According to r2SCAN meta-GGA, the (111) facet of Ni2SrB2 [Cmcm] (B termination above Ni) has a workfunction of 3.83 eV.